Mo4AlS8 (F-43m) | DFT-PBEsol | net magnetisation per formula unit: 0.52 μB
Rb3SrLa3Se7 (R3m) | r²SCAN+rVV10 | net magnetisation per formula unit: 0.00 μB
Ag3VS4 (Pmn21) | r²SCAN+rVV10 | net magnetisation per formula unit: 0.00 μB
Sr2TiSnO6 (P21/c) | DFT (r2SCAN) | net magnetisation per formula unit: 0.00 μB
MnCuCd2 (P4/mmm) | DFT-PBE (remark: another spin order may be lower) | net magnetisation per formula unit: 3.8 μB
Hf3Co4Cu2Al3 (P-3m1) | DFT (r2SCAN) | net magnetisation per formula unit: 3.92 μB
Sr2CuWO6 (Fm-3m) | WC (remark: doubtful: the run may have ended in a false, metastable or unconverged electronic or spin state) | net magnetisation per formula unit: 0.00 μB
BaCaFe2O5 (P4/mmm) | r²SCAN+U | net magnetisation per formula unit: 0.00 μB
CuReO4 (I-42m) | DFT (r2SCAN) | net magnetisation per formula unit: 0.00 μB
Sr3Tb2Si3O12 (Pnma) | DFT (r2SCAN) (remark: 4f moments left out) | net magnetisation per formula unit: 0.00 μB
ThMnCuGe2 (P42/mmc) | DFT (r2SCAN) | net magnetisation per formula unit: 3.39 μB
CsMnInCl6 (P312) | DFT-PBEsol | net magnetisation per formula unit: 5.00 μB
LiSrNbS4 (I-4) | DFT-PBE | net magnetisation per formula unit: 0.00 μB
SrLaGaZrO6 (Pc) | DFT (r2SCAN) | net magnetisation per formula unit: 0.00 μB
CoTcAs2O6 (C2/c) | r²SCAN+U | net magnetisation per formula unit: 0.00 μB
CsAu (Fm-3m) | DFT (r2SCAN) | net magnetisation per formula unit: 0.00 μB